Calculated properties

| Formula | Functional | ΦBn [eV] |
|---|---|---|
| Ru(0001) on Al2O3(11−20) (corundum structure) | r2SCAN+rVV10 with HSE06 band edges | 3.60 |